Simulation summary

L12 PdCu3 (Pm-3m) was studied in r²SCAN (remark: without LO-TO splitting), where its maximum zone-center phonon frequency (no LO-TO splitting) equals 243 cm⁻¹.

HfTa2Pt2S10 (C2/m) (ε_biax = +1.5% in the (100) plane, all other strains zero) was studied in rVV10, where its softest optical mode frequency at q = 0 (negative if unstable) equals 42.35 cm⁻¹.

Within r2SCAN+rVV10, tetragonal Si3Ge(110) [diamond structure (100)] grown on tetragonal BiOF(001) is found to have a shortest distance across the interface of 1.68 Å and an interface dipole of -0.09 eV.

Within HSE06+D3, diphosphorus triselenide (P21/c) is found to have a calculated minimum direct band gap of 2.46 eV, a mass density of 4.32 g cm⁻³ and an E_compound − E_competing phases of -10 meV atom⁻¹.